r2SCAN run on LiMnBi intermetallic (P4/nmm) finished: largest atomic magnetic moment = 4.16 Bohr magnetons, Js = 0.00 T